Simulation summary

[r2SCAN+D3(BJ)] montroydite (HgO) (No. 62): cell volume (8 atoms) = 129.0 Å³, volume per atom = 16.13 Å³
[PBEsol] Na2NbBr4I2 (I4/mmm): cell volume (Z = 2) = 571.4 Å³
[SevenNet-0 (machine-learned potential)] monoclinic NiPt₃Si₄ (No. 11): unit-cell volume = 234.0 Å³, number of formula units Z = 2, volume per atom = 14.62 Å³
[BEEF-vdW] L12 Au₃Pd (No. 221): unit-cell volume = 71.56 Å³, number of formula units Z = 1, volume per atom = 17.89 Å³
[WC] orthorhombic CaO₆SnTi₂ (No. 38): unit cell volume = 250.9 Å³, number of formula units Z = 2
[PBE] Na4NpO5 (I4/m): volume of the unit cell (Z = 2) = 272.2 Å³
[r2SCAN+rVV10] YAlAs2 (Pmn21): unit-cell volume = 1141 Å³, number of formula units Z = 12
[r2SCAN] monoclinic Ag₄AlAu₃Cu (No. 8): unit cell volume (18 atoms) = 296.4 Å³, volume per atom = 16.46 Å³
[PET-MAD-S 1.6 (machine-learned potential)] monoclinic CoNiSi₄ (No. 12): unit cell volume = 303.5 Å³, number of formula units Z = 4
[PBE] orthorhombic B₂CoPd (No. 31): cell volume = 73.71 Å³, number of atoms in the cell = 8
[optB86b-vdW] tetragonal NiPt₂Ru₃ (No. 123): unit cell volume (6 atoms) = 82.01 Å³, volume per atom = 13.67 Å³
[PET-OMat-S (machine-learned potential)] KCoO4 (I41/a): volume of the conventional unit cell = 400.9 Å³, number of atoms in the cell = 24
[r2SCAN] trigonal CsHoK₂O₈P₂ (No. 164): volume of the conventional unit cell = 219.9 Å³, number of atoms in the cell = 14
[PBEsol] cubic Cr₄MoNb (No. 216): unit-cell volume (Z = 4) = 314.1 Å³
[PET-OMat-S (machine-learned potential)] tetragonal Be₁₂Cr (No. 139): unit cell volume (Z = 2) = 212.7 Å³, volume per atom = 8.180 Å³
[PET-OMAD-S (machine-learned potential)] CsInS2 (I-4m2): volume of the unit cell (8 atoms) = 227.5 Å³, volume per atom = 28.43 Å³
[Stillinger-Weber (force field)] orthorhombic Cd₂HgS₂Te (No. 44): volume of the unit cell = 330.9 Å³, number of atoms in the cell = 12, volume per atom = 27.58 Å³
[CHGNet 0.3.0 (machine-learned potential)] cubic CuZr (No. 221): unit cell volume (2 atoms) = 35.17 Å³
[r2SCAN] tetragonal CaIrRuSi₂ (No. 119): unit cell volume (10 atoms) = 167.7 Å³
[r2SCAN] body-centered cubic V: volume of the unit cell (2 atoms) = 26.63 Å³, volume per atom = 13.31 Å³
[PBEsol] orthorhombic BeSSe₂Zn₂ (No. 44): volume of the conventional unit cell = 233.4 Å³, number of formula units Z = 2
[r2SCAN+rVV10] tetragonal Br₂Fr₂ORb₂ (No. 139): unit cell volume = 540.7 Å³, number of atoms in the cell = 14, volume per atom = 38.62 Å³
[PBE] monoclinic CCa₄I₂Se (No. 12): conventional cell volume (Z = 2) = 448.7 Å³, volume per atom = 28.05 Å³
[r2SCAN] orthorhombic Ga₅MgNi₆ (No. 65): unit-cell volume (24 atoms) = 291.6 Å³, volume per atom = 12.15 Å³